First-principles data

## Cu<sub>3</sub>AuPd<sub>2</sub> (No. 123)
optPBE-vdW results
cell volume V (Z = 1): 85.81 Å³
volume per atom: 14.30 Å³

## NaSnP (P3m1)
PET-OMat-S (machine-learned potential) results
unit cell volume (Z = 1): 78.93 Å³

## NaN3 (R-3m)
PBEsol results
volume of the unit cell (hexagonal axes): 174.8 Å³
number of formula units Z: 3

## V<sub>2</sub>MgSe<sub>4</sub> (No. 12)
HSE06+D3 results
unit-cell volume (14 atoms): 272.0 Å³

## Na3TaSe4 (I-43m)
PET-OMat-S (machine-learned potential) results
volume of the conventional unit cell: 428.9 Å³
number of formula units Z: 2

## La<sub>2</sub>Sb (No. 139)
PW91 results
cell volume (12 atoms): 401.5 Å³

## CoAs2O4 (P42/mbc)
r²SCAN+U results
unit cell volume (Z = 4): 397.0 Å³

## Be3P4O13 (P1)
r2SCAN results
unit-cell volume (Z = 1): 241.2 Å³

## SnZnAg<sub>6</sub> (No. 25)
r2SCAN results
unit cell volume: 141.2 Å³
number of atoms in the cell: 8

## Cu<sub>2</sub>VGe (No. 139)
LDA results
unit cell volume: 99.03 Å³
number of atoms in the cell: 8

## InAlSi2S6 (P1)
r2SCAN results
unit cell volume: 230.1 Å³
number of formula units Z: 1

## RhNi3Cu4 (I4/mmm)
PBEsol results
unit-cell volume (16 atoms): 180.5 Å³

## SnGeO<sub>2</sub> (No. 129)
LDA results
conventional cell volume: 118.3 Å³
number of formula units Z: 2

## La<sub>2</sub>CsBr<sub>4</sub>Cl (No. 12)
HSE06+D3 results
unit cell volume: 992.0 Å³
number of formula units Z: 4
volume per atom: 31.00 Å³

## FeMoF6 (R-3)
r²SCAN+U results
cell volume (hexagonal axes): 318.0 Å³
number of formula units Z: 3

## GeAsSe (Pnna)
HSE06+D3 results
cell volume (24 atoms): 576.7 Å³

## In<sub>3</sub>YLa<sub>2</sub>Se<sub>6</sub> (No. 12)
HSE06 results
conventional cell volume (Z = 2): 739.6 Å³
volume per atom: 30.82 Å³

## Mg2Y2LuIn (P-3m1)
HSE06 results
volume of the unit cell (6 atoms): 158.7 Å³

## Hf3ZrS8 (C2/m)
r2SCAN results
volume of the conventional unit cell: 534.9 Å³
number of formula units Z: 2

## Al<sub>5</sub>In<sub>3</sub>As<sub>8</sub> (No. 38)
PET-OMAD-S (machine-learned potential) results
unit cell volume: 791.8 Å³
number of formula units Z: 2

## nickel stannate (No. 73)
HSE06 results
volume of the conventional unit cell: 904.8 Å³
number of atoms in the cell: 80

## AlInCu<sub>2</sub>Ag<sub>2</sub>Ti<sub>2</sub> (No. 115)
BEEF-vdW results
unit cell volume: 131.3 Å³
number of formula units Z: 1

## GaIn<sub>4</sub>As<sub>3</sub>Sb<sub>2</sub> (No. 8)
SevenNet-l3i5+D3(BJ) (machine-learned potential) results
volume of the conventional unit cell: 594.8 Å³
number of formula units Z: 2

## Zr<sub>2</sub>Hf<sub>2</sub>CN<sub>3</sub> (No. 47)
r2SCAN results
cell volume (Z = 1): 96.20 Å³